DFT results

Calculations on InYCa [#156] with r2SCAN yield a resistivity–mean free path product along the worst axis of 79.4 ×10⁻¹⁶ Ω m².
With r²SCAN+rVV10, we obtain for V2Te3Se [C2/m] a resistivity–mean free path product along the worst axis of 61.8 ×10⁻¹⁶ Ω m² and a spin polarization of the current of -30 %.
With r2SCAN, we obtain for CuCa2Si [#11] a resistivity–mean free path product along the worst axis of 75.8 ×10⁻¹⁶ Ω m² and a spin polarization of the current of -13 %.
With r2SCAN, we obtain for Al2PtPdSc2Li2 [#115] a resistivity–mean free path product along the worst axis of 13.3 ×10⁻¹⁶ Ω m².
With r2SCAN, we obtain for ZnNi6P3 [#36] a resistivity–mean free path product along the worst axis of 51.9 ×10⁻¹⁶ Ω m².
Calculations on GaAg5Pd6 [#71] with r2SCAN yield a resistivity–mean free path product along the worst axis of 16.9 ×10⁻¹⁶ Ω m².
With r2SCAN, we obtain for YNb2Co2 [I4/mmm] a resistivity–mean free path product along the worst axis of 12.2 ×10⁻¹⁶ Ω m².
With r²SCAN+rVV10, we obtain for Au3AgSr2Sb4 [#115] a resistivity–mean free path product along the worst axis of 63.4 ×10⁻¹⁶ Ω m².
With r2SCAN, we obtain for SnCu2Ca2 [#15] a resistivity–mean free path product along the worst axis of 65.3 ×10⁻¹⁶ Ω m².
With r2SCAN, we obtain for ZnCuMg2 [#123] a resistivity–mean free path product along the worst axis of 9.81 ×10⁻¹⁶ Ω m².
Calculations on CuPd3Hf8 [#123] with r2SCAN yield a resistivity–mean free path product along the worst axis of 34.1 ×10⁻¹⁶ Ω m².
Calculations on PtCu2Zn4 [I4/mmm] with r2SCAN yield a resistivity–mean free path product along the worst axis of 17.9 ×10⁻¹⁶ Ω m².
Calculations on GaRh4Ti3 [#51] with r2SCAN yield a resistivity–mean free path product along the worst axis of 29.6 ×10⁻¹⁶ Ω m².
With r2SCAN, we obtain for SnIn11 [#191] a resistivity–mean free path product along the worst axis of 10.1 ×10⁻¹⁶ Ω m².
With r2SCAN, we obtain for BaMg2PtZn [I4mm] a resistivity–mean free path product along the worst axis of 18.9 ×10⁻¹⁶ Ω m².
Calculations on Nb4Mo2Al3C3 [C2/c] with r2SCAN yield a resistivity–mean free path product along the worst axis of 38.3 ×10⁻¹⁶ Ω m².
Calculations on InCu3La2Ge4 [#115] with r2SCAN yield a resistivity–mean free path product along the worst axis of 124 ×10⁻¹⁶ Ω m².
With r2SCAN, we obtain for Ir2RhRuLa6 [#146] a resistivity–mean free path product along the worst axis of 31.9 ×10⁻¹⁶ Ω m².
Calculations on Sn3InIr4La2 [#115] with r2SCAN yield a resistivity–mean free path product along the worst axis of 23.7 ×10⁻¹⁶ Ω m².
With r2SCAN, we obtain for Al2Cu7Ca3 [#166] a resistivity–mean free path product along the worst axis of 19.7 ×10⁻¹⁶ Ω m².
Calculations on Zn5Cu4V [#123] with r2SCAN yield a resistivity–mean free path product along the worst axis of 23.1 ×10⁻¹⁶ Ω m².
Calculations on In3Ta4Ti2C3 [#15] with r2SCAN yield a resistivity–mean free path product along the worst axis of 32.9 ×10⁻¹⁶ Ω m².
Calculations on Mg12La [#139] with r2SCAN yield a resistivity–mean free path product along the worst axis of 29.1 ×10⁻¹⁶ Ω m².
With r2SCAN, we obtain for Ga2Au3Cu2 [#12] a resistivity–mean free path product along the worst axis of 12.5 ×10⁻¹⁶ Ω m².